crystal, space group, case, theory, remark, bandgap calculated with spin–orbit coupling (SOC) [eV]
Hf3Au4Al2, C2/m, -, r2SCAN, -, 0.00
SmAm4Se5, R-3m, -, r²SCAN+rVV10, 4f levels left out, 0.00
Tm4PbPo4, C2/m, -, r²SCAN+rVV10, 4f levels left out, 0.00
Zr₆PtC₄, "Cmcm, no. 63", -, r2SCAN, -, 0.00
CaMgSn, P-62m, -, r2SCAN, -, 0.00
Ba₂PtS₃, "Immm, no. 71", -, r²SCAN+rVV10, -, 0.00
LaMgAu4Al2, R-3m, -, r2SCAN, -, 0.00
Ag₂Au₄Zn, "Cmmm, no. 65", -, r2SCAN, -, 0.00
Ba₃Mn₂PuO₉, "P-3m1, no. 164", -, r²SCAN+U, -, 0.00
SrMgIr₂Si, "P4/nmm, no. 129", -, r2SCAN, -, 0.00
AlTa₀.₉Nb₀.₁O₄, "C2/m, no. 12", random-alloy phase, HSE06, -, 5.45
NbFe₂Ir, "P4/mmm, no. 123", -, r2SCAN, -, 0.00
RbCmSiS₄, "Pnma, no. 62", -, r²SCAN+rVV10, -, 2.78
Y3Ag4Sn4, Immm, -, r2SCAN, -, 0.00
NiIrP, "F-43m, no. 216", -, HSE06, -, 0.00
Ti₈MoSb₂, "Immm, no. 71", -, r2SCAN, -, 0.00
Li7CuGa8S16, P-4, -, HSE06, -, 3.48
AgAu₄Bi, "F-43m, no. 216", -, HSE06, -, 0.00
BaNiNp2S4, Cmcm, -, r2SCAN, -, 0.00
Ca2InBiSb, P21/m, -, HSE06, -, 0.00
RaMnBi₂, "I4/mmm, no. 139", -, r²SCAN+rVV10, -, 0.00
SrPb₅Br₁₂, "C2/m, no. 12", -, HSE06, -, 2.84
Ti₆IrHg, "Pm-3, no. 200", -, r2SCAN, -, 0.00
K₂AcIrO₆, "C2/m, no. 12", -, r2SCAN, -, 0.00